crystal, space group, functional, result
Gd6AmO12, R-3, r2SCAN, electric field gradient (EFG) Vzz at gadolinium nuclei -21.3 ×10²¹ V/m²; η of the EFG at Gd 0.42; magnitude of CQ(Gd) 654 MHz; highest NQR transition frequency for Gd 336 MHz
Pb3SnTe4, No. 31, r²SCAN+rVV10, electric field gradient (EFG) Vzz at tin nuclei -4.18 ×10²¹ V/m²; η of the EFG at Sn 0.24
Sc2RuZnC, P4/mmm, r2SCAN, electric field gradient (EFG) Vzz at scandium nuclei -7.78 ×10²¹ V/m²; η of the EFG at Sc 0.55; magnitude of CQ(Sc) 41.4 MHz; highest NQR transition frequency for Sc 8.59 MHz; electric field gradient (EFG) Vzz at ruthenium nuclei -23.8 ×10²¹ V/m²; η of the EFG at Ru 0.00
Li2YPuS4, No. 10, r2SCAN, electric field gradient (EFG) Vzz at yttrium nuclei 1.37 ×10²¹ V/m²; η of the EFG at Y 0.15
LaSc4Cu5, No. 123, r2SCAN, electric field gradient (EFG) Vzz at lanthanum nuclei -21.2 ×10²¹ V/m²; η of the EFG at La 0.00; magnitude of CQ(La) 105 MHz; highest NQR transition frequency for La 22.6 MHz
Cs2Li2ZnF6, No. 166, r2SCAN, electric field gradient (EFG) Vzz at cesium nuclei 6.28 ×10²¹ V/m²; η of the EFG at Cs 0.00; magnitude of CQ(Cs) 0.521 MHz; highest NQR transition frequency for Cs 0.112 MHz; electric field gradient (EFG) Vzz at lithium nuclei 0.46 ×10²¹ V/m²; η of the EFG at Li 0.00
PdPt14Ge, Cmmm, r2SCAN, electric field gradient (EFG) Vzz at palladium nuclei 4.89 ×10²¹ V/m²; η of the EFG at Pd 0.31; magnitude of CQ(Pd) 78.1 MHz; highest NQR transition frequency for Pd 23.0 MHz; electric field gradient (EFG) Vzz at germanium nuclei 4.22 ×10²¹ V/m²; η of the EFG at Ge 0.09
ordered Cs0.5Rb1.5MgPb, No. 6, r2SCAN, electric field gradient (EFG) Vzz at cesium nuclei -4.53 ×10²¹ V/m²; η of the EFG at Cs 0.11; magnitude of CQ(Cs) 0.375 MHz; highest NQR transition frequency for Cs 0.080 MHz; electric field gradient (EFG) Vzz at magnesium nuclei -3.69 ×10²¹ V/m²; η of the EFG at Mg 0.13
CsRb2LaI6, No. 146, r²SCAN+rVV10, electric field gradient (EFG) Vzz at cesium nuclei 4.03 ×10²¹ V/m²; η of the EFG at Cs 0.00; magnitude of CQ(Cs) 0.334 MHz; highest NQR transition frequency for Cs 0.072 MHz; electric field gradient (EFG) Vzz at lanthanum nuclei -0.78 ×10²¹ V/m²; η of the EFG at La 0.00
C4H8MgN2O8S, No. 2, r²SCAN+rVV10, electric field gradient (EFG) Vzz at magnesium nuclei 0.42 ×10²¹ V/m²; η of the EFG at Mg 0.31; magnitude of CQ(Mg) 2.04 MHz; highest NQR transition frequency for Mg 0.601 MHz; electric field gradient (EFG) Vzz at sulfur nuclei 22.1 ×10²¹ V/m²; η of the EFG at S 0.36
NiB, No. 141, r2SCAN, electric field gradient (EFG) Vzz at nickel nuclei 2.75 ×10²¹ V/m²; η of the EFG at Ni 0.41; magnitude of CQ(Ni) 10.8 MHz; highest NQR transition frequency for Ni 5.54 MHz; electric field gradient (EFG) Vzz at boron nuclei 0.65 ×10²¹ V/m²; η of the EFG at B 0.47
CaPdAuGa2, I-4m2, r2SCAN, electric field gradient (EFG) Vzz at calcium nuclei -0.93 ×10²¹ V/m²; η of the EFG at Ca 0.00; magnitude of CQ(Ca) 0.920 MHz; highest NQR transition frequency for Ca 0.197 MHz; electric field gradient (EFG) Vzz at palladium nuclei 3.39 ×10²¹ V/m²; η of the EFG at Pd 0.00
Zr4AgZn, No. 123, r2SCAN, electric field gradient (EFG) Vzz at silver nuclei -6.05 ×10²¹ V/m²; η of the EFG at Ag 0.00; electric field gradient (EFG) Vzz at zinc nuclei -0.88 ×10²¹ V/m²; η of the EFG at Zn 0.00; magnitude of CQ(Zn) 2.59 MHz; highest NQR transition frequency for Zn 0.778 MHz
Pd2ZnAl6, No. 12, r2SCAN, electric field gradient (EFG) Vzz at palladium nuclei 0.97 ×10²¹ V/m²; η of the EFG at Pd 0.34; magnitude of CQ(Pd) 15.5 MHz; highest NQR transition frequency for Pd 4.54 MHz; electric field gradient (EFG) Vzz at zinc nuclei 1.67 ×10²¹ V/m²; η of the EFG at Zn 0.77
La2Rh3AuSn4, No. 115, r2SCAN, electric field gradient (EFG) Vzz at lanthanum nuclei 4.39 ×10²¹ V/m²; η of the EFG at La 0.45; magnitude of CQ(La) 21.8 MHz; highest NQR transition frequency for La 4.58 MHz
HfPt9Al2, P4/mmm, r2SCAN, electric field gradient (EFG) Vzz at aluminum nuclei -0.01 ×10²¹ V/m²
Cr2NiIr, No. 123, r2SCAN, electric field gradient (EFG) Vzz at chromium nuclei 1.57 ×10²¹ V/m²; magnitude of CQ(Cr) 5.70 MHz; highest NQR transition frequency for Cr 2.86 MHz; electric field gradient (EFG) Vzz at nickel nuclei 0.25 ×10²¹ V/m²; η of the EFG at Ni 0.00
CuMnOSe, No. 129, r2SCAN, electric field gradient (EFG) Vzz at selenium nuclei -1.91 ×10²¹ V/m²; η of the EFG at Se 0.22
Zr2Pd3Cu4, No. 12, r2SCAN, electric field gradient (EFG) Vzz at zirconium nuclei 4.07 ×10²¹ V/m²; η of the EFG at Zr 0.12; magnitude of CQ(Zr) 17.3 MHz; highest NQR transition frequency for Zr 5.18 MHz
SrHfTiIr2, I-4m2, r2SCAN, electric field gradient (EFG) Vzz at strontium nuclei 3.41 ×10²¹ V/m²; η of the EFG at Sr 0.00; magnitude of CQ(Sr) 25.2 MHz; highest NQR transition frequency for Sr 4.19 MHz; η of the EFG at Hf 0.00
CeCu2Ge2, No. 139, r2SCAN, electric field gradient (EFG) Vzz at copper nuclei -1.27 ×10²¹ V/m²; η of the EFG at Cu 0.00; magnitude of CQ(Cu) 6.73 MHz; highest NQR transition frequency for Cu 3.37 MHz; electric field gradient (EFG) Vzz at germanium nuclei 7.65 ×10²¹ V/m²; η of the EFG at Ge 0.00
TiVF6, No. 148, r²SCAN+U, electric field gradient (EFG) Vzz at titanium nuclei -0.47 ×10²¹ V/m²; η of the EFG at Ti 0.00; magnitude of CQ(Ti) 2.79 MHz; highest NQR transition frequency for Ti 0.598 MHz; electric field gradient (EFG) Vzz at vanadium nuclei 0.149 ×10²¹ V/m²; η of the EFG at V 0.00
YSc2Ag, No. 62, r2SCAN, electric field gradient (EFG) Vzz at yttrium nuclei -3.60 ×10²¹ V/m²; η of the EFG at Y 0.58; electric field gradient (EFG) Vzz at scandium nuclei 2.09 ×10²¹ V/m²; η of the EFG at Sc 0.55; magnitude of CQ(Sc) 11.1 MHz; highest NQR transition frequency for Sc 2.31 MHz
CuAu8Sn2, No. 71, r2SCAN, electric field gradient (EFG) Vzz at copper nuclei -0.84 ×10²¹ V/m²; η of the EFG at Cu 0.29; magnitude of CQ(Cu) 4.49 MHz; highest NQR transition frequency for Cu 2.28 MHz; electric field gradient (EFG) Vzz at tin nuclei 6.45 ×10²¹ V/m²; η of the EFG at Sn 0.43
Sc3Zr2Ag3, No. 71, r2SCAN, electric field gradient (EFG) Vzz at zirconium nuclei 8.61 ×10²¹ V/m²; η of the EFG at Zr 0.20; magnitude of CQ(Zr) 36.6 MHz; highest NQR transition frequency for Zr 10.9 MHz
Tl2SnTeSe, P21/m, r²SCAN+rVV10, electric field gradient (EFG) Vzz at tin nuclei -9.62 ×10²¹ V/m²; η of the EFG at Sn 0.13; electric field gradient (EFG) Vzz at tellurium nuclei -20.7 ×10²¹ V/m²; η of the EFG at Te 0.28; electric field gradient (EFG) Vzz at selenium nuclei 13.9 ×10²¹ V/m²; η of the EFG at Se 0.17
C2H6ClCuSe, No. 14, r²SCAN+rVV10, electric field gradient (EFG) Vzz at copper nuclei -2.44 ×10²¹ V/m²; η of the EFG at Cu 0.69; magnitude of CQ(Cu) 13.0 MHz; highest NQR transition frequency for Cu 6.99 MHz; electric field gradient (EFG) Vzz at selenium nuclei -39.7 ×10²¹ V/m²; η of the EFG at Se 0.59
Na2PbPuS4, No. 10, r2SCAN, electric field gradient (EFG) Vzz at lead nuclei 3.47 ×10²¹ V/m²; η of the EFG at Pb 0.22
Gd2V2O7, No. 227, r²SCAN+U, electric field gradient (EFG) Vzz at gadolinium nuclei -27.5 ×10²¹ V/m²; η of the EFG at Gd 0.03; magnitude of CQ(Gd) 846 MHz; highest NQR transition frequency for Gd 423 MHz; electric field gradient (EFG) Vzz at vanadium nuclei -8.06 ×10²¹ V/m²; η of the EFG at V 0.15
Rh8SnGe2, No. 71, r2SCAN, electric field gradient (EFG) Vzz at tin nuclei 2.95 ×10²¹ V/m²; η of the EFG at Sn 0.81; electric field gradient (EFG) Vzz at germanium nuclei -4.19 ×10²¹ V/m²; η of the EFG at Ge 0.78; magnitude of CQ(Ge) 19.9 MHz; highest NQR transition frequency for Ge 3.14 MHz
Gd(OH)Se, No. 11, r2SCAN, electric field gradient (EFG) Vzz at selenium nuclei 2.66 ×10²¹ V/m²; η of the EFG at Se 0.60
YbAuBi, No. 186, r²SCAN+rVV10, electric field gradient (EFG) Vzz at bismuth nuclei 7.66 ×10²¹ V/m²; η of the EFG at Bi 0.00; magnitude of CQ(Bi) 78.1 MHz; highest NQR transition frequency for Bi 13.0 MHz